First-principles data

compound; symmetry; theory; result
In3PAsSb; Cm; PET-OMat-S (machine-learned potential); "unit cell volume 367.8 Å³; number of formula units Z 2"
NaLaHf2O6; P4/mmm; r²SCAN; unit cell volume (10 atoms) 135.2 Å³